First-principles data

Q: What does r2SCAN+SOC give for Li2ScInO4 (space group P2/m)?
A: The r2SCAN gap with SOC is 4.08 eV.

Q: What does r2SCAN+SOC give for Cs2PdPt3O6 (cesium palladium platinum oxide) (space group R-3m)?
A: The r2SCAN gap with SOC is 0.07 eV.